Compound & Space group & System & Functional & Remark & Result \\
\hline
AgBi$_2$RuO$_8$ & Cmmm & - & DFT (r2SCAN) & - & vibrational Helmholtz energy A$_{vib}$ at 50 K 55 meV atom⁻¹; vibrational Helmholtz energy A$_{vib}$ at 100 K 53 meV atom⁻¹; vibrational Helmholtz energy A$_{vib}$ at 200 K 42 meV atom⁻¹; vibrational Helmholtz energy A$_{vib}$ at 298 K 22 meV atom⁻¹; vibrational Helmholtz energy A$_{vib}$ at 600 K -77 meV atom⁻¹; vibrational Helmholtz energy A$_{vib}$ at 1000 K -265 meV atom⁻¹ \\
ScPa$_3$N$_6$ & Cmc2$_1$ & - & DFT (r2SCAN) & - & E$_{hull}$ 45 meV atom⁻¹; cohesive energy 7.12 eV per atom; crystal density 9.59 g/cc; DFT+SOC formation energy -1.952 eV per atom \\
Ca$_2$Si$_5$N$_8$ & Cc & interchange of one Ca atom and one Si atom, charge: 0 & DFT (r2SCAN) & ends as another defect, in which an exchanged atom lies far from the site that it was given & antisite pair formation energy (nearby sites) 2.86 eV \\
Cm$_2$H$_4$Se & R-3m & - & r2SCAN shifted to the HSE06 gap & - & computed absorption onset relative to the band gap 0.12 eV; optical absorption edge at 10 μm⁻¹ (direct transitions only) 2.28 eV; 589 nm absorption coefficient due to k-conserving transitions 0.00 per μm; theoretical maximum power conversion efficiency of a 0.5 μm thick solar cell from direct absorption 16.6 % \\
KNa$_2$TiCl$_6$ & P1 & - & r2SCAN+U+rVV10 & - & E$_{hull}$ 32 meV atom⁻¹; crystal density 2.24 g/cc \\
Cu4Au5Ga & P4/mmm & - & DFT (r2SCAN) & - & principal EFG component V$_{zz}$ at the Ga site -2.17 ×10²¹ V/m²; Ga quadrupolar asymmetry parameter η$_Q$ 0.00; absolute value of the nuclear quadrupole coupling constant of gallium 8.97 MHz; highest nuclear quadrupole resonance frequency of gallium 4.48 MHz \\
B2 MgTl & Pm-3m & - & DFT (r2SCAN) & - & number of electrons in occupied 6s states per Tl atom 1.7; E$_F$-referenced center of mass of the occupied Tl 6s partial DOS -6.33 eV; number of electrons in occupied 6p states per Tl atom 2.6; E$_F$-referenced center of mass of the occupied Tl 6p partial DOS -2.77 eV \\
brownmillerite Sr$_2$In$_2$O$_5$ & Ima2 & uniaxial [100] strain of +0.8% & DFT (LDA) & - & computed minimum vertical band gap 0.905 eV \\
Ta$_3$Nb$_2$VAs$_3$P$_3$ & C2 & - & PET-OMat-S (machine-learned potential) & - & ΔH$_f$ -0.7 eV per atom \\
NbNiPt$_2$ & Pmmn & - & DFT (r2SCAN) & - & mean Bader charge on niobium atoms 1.62 e; mean Bader charge on nickel atoms 0.00 e; mean Bader charge on platinum atoms -0.81 e \\
Hf$_2$Zn$_3$Al & P6$_3$/mmc & - & DFT (r2SCAN) & - & local magnetic moment on Hf 0.47 μ_B \\
Hg$_4$BeSe$_5$ & I-4 & temperature: 300 & hybrid DFT (HSE06) & - & lattice part of the thermal conductivity parallel to c at 300 K (Boltzmann transport theory, HSE06 hybrid DFT) 0.97 W/(m K) \\